Calculated properties

DFT (r2SCAN) gives UAl2 (Fd-3m) a real part ε$_{1}$ of the complex permittivity for 633 nm light of -3.4 and an optical dielectric constant (imaginary part, 633 nm) of 25. DFT (r2SCAN) predicts that BaZnSi (P6$_{3}$/mmc) has a real part ε$_{1}$ of the complex permittivity for 633 nm light of 3.0 and an optical dielectric constant (imaginary part, 633 nm) of 11. DFT (r2SCAN) gives Mg$_{6}$RhIn (R-3m) a real part ε$_{1}$ of the complex permittivity for 633 nm light of -16 and an optical dielectric constant (imaginary part, 633 nm) of 24. DFT (r2SCAN) predicts that La$_{2}$Ni$_{2}$GeSi (P4mm) has a real part ε$_{1}$ of the complex permittivity for 633 nm light of 0.81 and an optical dielectric constant (imaginary part, 633 nm) of 17. DFT (r2SCAN) gives Sr$_{2}$RhPt$_{3}$Sn$_{4}$ (P-4m2) a real part ε$_{1}$ of the complex permittivity for 633 nm light of -9.5 and an optical dielectric constant (imaginary part, 633 nm) of 13. DFT (r2SCAN) predicts that YZn$_{11}$Ga (C2/m) has a real part ε$_{1}$ of the complex permittivity for 633 nm light of -4.3 and an optical dielectric constant (imaginary part, 633 nm) of 46.